Within DFT-r2SCAN, beta-Sn<sub>3</sub>N<sub>4</sub> is found to have a conventional cell volume of 233.6 Å³ and a number of formula units Z of 2. intermetallic Y<sub>3</sub>Ru<sub>2</sub>Pb in P4/mmm was studied in DFT-HSE06, where its conventional cell volume (6 atoms) equals 133.5 Å³. Re5Fe2Al3Sb2 in I4mm was studied in DFT-r2SCAN, where its conventional cell volume (24 atoms) equals 393.6 Å³ and its volume per atom equals 16.40 Å³. ZrAl<sub>8</sub>C<sub>7</sub> (zirconium aluminum carbide) in R-3m was studied in DFT-HSE06, where its conventional cell volume (hexagonal axes) equals 556.8 Å³ and its number of atoms in the cell equals 48. Within r2SCAN+D3(BJ)-ATM, intermetallic MgPtPdAu in Pmmm is found to have a conventional cell volume (Z = 1) of 62.57 Å³. Zr<sub>3</sub>SeS in Cmcm was studied in rVV10, where its conventional cell volume equals 427.0 Å³ and its number of atoms in the cell equals 20. ScNi6C2S2 in Pm was studied in DFT-PBEsol, where its conventional cell volume (11 atoms) equals 140.1 Å³. Within DFT-r2SCAN, Sr<sub>2</sub>Pt<sub>4</sub>In<sub>3</sub>Ge (strontium platinum indium germanide) in P-4m2 is found to have a conventional cell volume (10 atoms) of 226.3 Å³.